Calculated properties

Compound & Space group & Theory & Cell volume V [Å³] & Number of atoms in the cell \\
\hline
KGa$_{6}$ & Pm$\bar{3}$m, no. 221 & vdW-DF2 & 253.6 & 7 \\